DFT results

With r2SCAN, we obtain for scandium nickel antimonide (ScNiSb) [P6$_3$/mmc] a volume of 18.5 Å³/atom.

Calculations on lithium strontium germanide (Li$_2$Sr$_3$Ge$_3$) [Cmcm] with r²SCAN+rVV10, from the Fermi surface yield a mean plasma frequency of 2.27 eV.

With r²SCAN + SOC, we obtain for holes in CdGeN2 [I-42d] (remark: The undoped crystal's own electrons and holes change the coefficient by 10 μV/K or more up to 10¹⁸ per cm³ at 900 K, and the second set's often at heavier doping and lower temperature too. Those values hang on the gap, and on giving electrons and holes the same relaxation time. r2SCAN usually makes a gap too narrow. HSE06 gives these bands a gap of 2.03 eV) a Seebeck coefficient at 300 K (doping 1e+18 per cm³) of 675 μV/K, a Seebeck coefficient at 300 K (doping 1e+19 per cm³) of 478 μV/K, a Seebeck coefficient at 300 K (doping 1e+20 per cm³) of 293 μV/K and a Seebeck coefficient at 300 K (doping 1e+21 per cm³) of 152 μV/K.

Calculations on GaIn$_3$N$_3$Sb [P3m1] (uniaxial [0001] strain of +1%) with HSE06 yield a density of states within about 0.2 eV of the Fermi level of 0.139 states/eV per atom.

With r²SCAN+rVV10, we obtain for a-In–Si–Ga–O (23.7 at.% In, 8.8 at.% Si, 5.7 at.% Ga and 61.8 at.% O) (remark: a learned potential made the glass) a density of 5.586 g/cm³, a Young's modulus of 103.092 GPa, a mean coordination of the cations of 5.090, a mean bond length of 2.024 Å and a formation energy of -2.112 eV/atom.

Calculations on PdCu5Zn6 [Cmmm] with r2SCAN yield a mean Bader charge (Pd) of -0.62 e, a mean Bader charge (Cu) of -0.14 e and a mean Bader charge (Zn) of 0.22 e.

With r²SCAN+D3(BJ), we obtain for RbGaSbH [P3m1] a lowest optical phonon at the zone centre (negative if imaginary) of 77.14 cm⁻¹.

With r2SCAN, we obtain for the Ni-Ir compound Ni$_4$Ir [I4/m] a net magnetic moment of 0.76 μB/atom.

With r²SCAN+rVV10 with HSE06 band edges, we obtain for Mg vacancy in Mg2CdSeS2 [Cmc21] (remark: further charges may be stable) an emission width at 300 K (electron capture at charge -1) of 0.41 eV.

With HSE06, we obtain for substitutional carbon on the phosphorus site (CP) in ordered In$_{0.875}$Ga$_{0.125}$P [F$\bar{4}$3m] (Wyckoff position 16e at (0.88, 0.88, 0.88)) a transition level above valence band (0/-1) of 0.05 eV and a transition level below conduction band (0/-1) of 1.36 eV.

Calculations on PbFCl-type BiBrO (absolute temperature 300 K) with r²SCAN+rVV10 yield a frequency below which heat is carried (50%) of 49 cm-1 and a frequency below which heat is carried (90%) of 269 cm-1.

Calculations on C$_6$H$_2$NF$_5$ [Cc] with r²SCAN+rVV10 yield an isochoric specific heat at 298 K of 0.994 J/(g K).

With MACE-MPA-0 (machine-learned potential), we obtain for TaPt6Sn [P4/mmm] a lowest optical phonon at the zone centre (negative if imaginary) of 56.93 cm⁻¹.

With r2SCAN, we obtain for lanthanum scandium palladium silicide (LaScPd$_5$Si$_2$) [P4/mmm] an interband ε2 (3 eV) of 11 and an interband ε2 (5 eV) of 9.0.

Calculations on the O 1s core level of güggenite (Cu$_2$MgO$_3$) (reference: IrO2, in space group 136) with r2SCAN yield a binding energy from the valence band top of 528.89 eV, a binding energy shift of -1.11 eV, an initial state part of the shift of -2.05 eV and a screening part of the shift of 0.95 eV.

With r2SCAN, we obtain for LiBaPt2Sn2 [P-3m1] a plasma frequency of 4.77 eV, a rms Fermi velocity of 6.27 ×10⁵ m/s, a resistivity times mean free path of 16.2 ×10⁻¹⁶ Ω m², a lowest plasma frequency of 1.33 eV, a highest plasma frequency of 5.76 eV and a resistivity times mean free path along best axis of 11.4 ×10⁻¹⁶ Ω m².

With r2SCAN, we obtain for the Ti-Ga compound Ti$_5$Ga$_4$ [P6$_3$/mcm] (face: (0 0 1)) a mean surface energy of the equilibrium shape of 1.80 J/m², a share of the equilibrium shape on its main form of face of 30 %, a flatness of the equilibrium shape of 1.09, an elongation of the equilibrium shape of 1, a sphericity of the equilibrium shape of 0.97 and a formation energy of a 5 nm particle of -0.278 eV per atom.

Calculations on interstitial copper (Cu$_{\mathrm{i}}$) in orthorhombic F$_3$Y with HSE06 (remark: further charges may be stable) yield a zero phonon line (electron capture at charge +2) of 5.79 eV, a relaxation energy (electron capture at charge +2) of 2.00 eV, a mean phonon energy (electron capture at charge +2) of 58 meV, a lower bound on the Huang Rhys factor (electron capture at charge +2) of 34.5, a classical barrier to nonradiative capture (electron capture at charge +2) of 1.79 eV and an emission peak if radiative (electron capture at charge +2) of 3.79 eV.

Calculations on the Sc-Co-Pt compound Sc$_4$CoPt$_3$ [I4/mmm] with r2SCAN yield a log moment slope with log volume of 1.01 and a hydrostatic bulk modulus of 133 GPa.

Calculations on ordered In$_{0.5}$Ga$_{0.5}$S [P2$_1$/m] with PBEsol yield a hole mass (harmonic mean over directions) of 0.565 m_e, a shear modulus (Hill average) of 7.12 GPa, a Young's modulus (Hill average) of 18.73 GPa, a Poisson's ratio (Hill average) of 0.316 and a longitudinal speed of sound in a polycrystal of 2.617 km/s.

With r²SCAN+D4, we obtain for 2H-MoS$_2$ an exfoliation energy of 20.3 meV/Å².

Calculations on the Co-Zn-Al compound Co$_3$ZnAl$_2$ [P4/mmm] with PBEsol yield a lowest optical phonon at the zone centre (negative if imaginary) of 158.8 cm⁻¹.

Calculations on CuIrSiS4 [Imma] with DD-RSH-CAM yield a calculated band gap of 2.14 eV.

Calculations on the Sc-Ag-Al compound Sc$_3$AgAl$_2$ [P4/mmm] with r2SCAN yield a permittivity at 633 nm (ε1) of -1.8 and a permittivity at 633 nm (ε2) of 24.